DFT results

formula & space group & case & theory & result \\
\hline
FeInF₆ & R3̄ & temperature: 600 K & r2SCAN+U & wavenumber below which vibrational modes carry 50% of the heat current 58 cm^-1; wavenumber below which vibrational modes carry 90% of the heat current 250 cm^-1 \\
HfTi₂C & Cmmm & (100) facet, film thickness 11.4 Å & r²SCAN & DOS near EF (about ±0.2 eV) 0.942 states/eV per atom \\
YAgSSe & P2₁ & P = 2 GPa & PBEsol & hole conductivity effective mass (directional harmonic mean) 0.458 m_0 \\
chalcopyrite GaAlAs2 & I-42d & V on Ga's site, in the growth that favours it most & r2SCAN with HSE06 band edges & E_form at the VBM (q = +2) 1.74 eV; E_form at the VBM (q = +1) 1.31 eV; E_form at the VBM (q = 0) 1.22 eV; E_form at the VBM (q = -1) 2.88 eV; E_form at the VBM (q = -2) 5.13 eV \\